{"formula": "TaVIr2Ge2", "sg": "Pm, No. 6", "xc": "DFT (r2SCAN)", "volume of the conventional unit cell (Z = 4) [Å³]": 409.7}
{"formula": "BiNi2SbO6", "sg": "R3, No. 146", "xc": "r2SCAN+U", "volume of the conventional unit cell (hexagonal axes, 30 atoms) [Å³]": 357.6}
{"formula": "pyrite-type lead dioxide", "xc": "SevenNet-0 (machine-learned potential)", "volume of the conventional unit cell (12 atoms) [Å³]": 162.8}
{"formula": "TaVRe", "sg": "Imma, No. 74", "xc": "DFT (PBEsol)", "volume of the conventional unit cell (Z = 4) [Å³]": 184.1, "volume per atom [Å³]": 15.34}
{"formula": "Hf2CrN", "sg": "R-3m, No. 166", "xc": "DFT (PBEsol)", "volume of the conventional unit cell (hexagonal axes) [Å³]": 173.9, "number of formula units Z": 3}
{"formula": "Tl6FeO4", "sg": "P6_3mc, No. 186", "xc": "PBE+U", "volume of the conventional unit cell (22 atoms) [Å³]": 601.0}
{"formula": "Ca2CrNb2O8", "sg": "P-1, No. 2", "xc": "r2SCAN+U", "volume of the conventional unit cell (26 atoms) [Å³]": 328.6}
{"formula": "Ag3In2Ge", "sg": "P6/mmm, No. 191", "xc": "OFR2", "volume of the conventional unit cell (Z = 1) [Å³]": 129.5}
{"formula": "AgCuAl4", "sg": "P4/mmm, No. 123", "xc": "HISS", "volume of the conventional unit cell [Å³]": 102.9, "number of atoms in the cell": 6}
{"formula": "NaNi3H6", "sg": "C2/m, No. 12", "xc": "DFT (r2SCAN)", "volume of the conventional unit cell [Å³]": 182.6, "number of formula units Z": 2}
{"formula": "BaLa3Al8", "sg": "P3m1, No. 156", "xc": "PET-MAD-S 1.6 (machine-learned potential)", "volume of the conventional unit cell [Å³]": 278.0, "number of formula units Z": 1}
{"formula": "Ti4MoV3C4", "sg": "R3m, No. 160", "xc": "hybrid DFT (HSE06)", "volume of the conventional unit cell (hexagonal axes, 36 atoms) [Å³]": 429.1, "volume per atom [Å³]": 11.92}
{"formula": "La3Ag4Si4", "sg": "Immm", "xc": "DFT (r2SCAN)", "volume of the conventional unit cell [Å³]": 473.0, "number of atoms in the cell": 22}
{"formula": "chalcopyrite AGSe", "sg": "I-42d, No. 122", "xc": "hybrid DFT (HSE06)", "volume of the conventional unit cell (Z = 4) [Å³]": 402.1}
{"formula": "Al2B", "sg": "P-1, No. 2", "xc": "DFT (r2SCAN)", "volume of the conventional unit cell [Å³]": 936.0, "number of formula units Z": 24}
{"formula": "Ta2NbN3", "sg": "R32, No. 155", "xc": "DFT (PBE)", "volume of the conventional unit cell (hexagonal axes) [Å³]": 196.7, "number of formula units Z": 3}
{"formula": "Be2Zn3SSe4", "sg": "Imm2, No. 44", "xc": "DFT (PBEsol)", "volume of the conventional unit cell (20 atoms) [Å³]": 389.4}
{"formula": "BaPbSn2O6", "sg": "Fm-3m, No. 225", "xc": "DFT (PBE)", "volume of the conventional unit cell (Z = 4) [Å³]": 569.6}
{"formula": "PtK2", "sg": "Fm-3m", "xc": "DFT (PBEsol)", "volume of the conventional unit cell [Å³]": 419.5, "number of atoms in the cell": 12}
{"formula": "NbMo2Cu", "sg": "P4/mmm, No. 123", "xc": "hybrid DFT (HSE06)", "volume of the conventional unit cell [Å³]": 60.37, "number of formula units Z": 1}
{"formula": "ErNiB2", "sg": "Pnma, No. 62", "xc": "DFT (PBE)", "volume of the conventional unit cell (Z = 4) [Å³]": 184.5}
{"formula": "Pt2Mo-type MoNi2", "sg": "Immm", "xc": "OFR2", "volume of the conventional unit cell (6 atoms) [Å³]": 71.52}
{"formula": "LuOs2Si2", "sg": "I4/mmm, No. 139", "xc": "DFT (PBE)", "volume of the conventional unit cell [Å³]": 165.2, "number of atoms in the cell": 10, "volume per atom [Å³]": 16.52}
{"formula": "TaMnRhAl", "sg": "F-43m", "xc": "DFT (PBE)", "volume of the conventional unit cell (16 atoms) [Å³]": 226.2}
{"formula": "half-Heusler NbIrSn", "xc": "MACE-MPA-0 (machine-learned potential)", "volume of the conventional unit cell (Z = 4) [Å³]": 245.5, "volume per atom [Å³]": 20.46}
{"formula": "sodium niobate (NaNbO3)", "sg": "Amm2, No. 38", "xc": "PET-MAD-S 1.6 (machine-learned potential)", "volume of the conventional unit cell (Z = 2) [Å³]": 124.5, "volume per atom [Å³]": 12.45}
{"formula": "TiRhAl2", "sg": "P4/mmm", "xc": "MACE-MPA-0 (machine-learned potential)", "volume of the conventional unit cell [Å³]": 59.40, "number of atoms in the cell": 4}
{"formula": "Na2FeSiS4", "sg": "I222", "xc": "DFT (r2SCAN)", "volume of the conventional unit cell (Z = 2) [Å³]": 429.8, "volume per atom [Å³]": 26.86}
{"formula": "ScZn2Sb", "sg": "I4/mmm, No. 139", "xc": "mBEEF", "volume of the conventional unit cell (8 atoms) [Å³]": 153.3, "volume per atom [Å³]": 19.16}
{"formula": "X2-Sc2SiO5", "sg": "C2/c", "xc": "r2SCANh", "volume of the conventional unit cell [Å³]": 746.2, "number of formula units Z": 8}
{"formula": "MgIrZn2", "sg": "Fmmm, No. 69", "xc": "DFT (LDA)", "volume of the conventional unit cell (Z = 4) [Å³]": 218.4, "volume per atom [Å³]": 13.65}
{"formula": "In2SnTe", "sg": "I-42d, No. 122", "xc": "HSEsol", "volume of the conventional unit cell (Z = 4) [Å³]": 562.4}